Simulation summary

Within GFN1-xTB (tight binding), Co2NiSi6 (Immm) is found to have a conventional cell volume of 251.5 Å³ and a number of atoms in the cell of 18.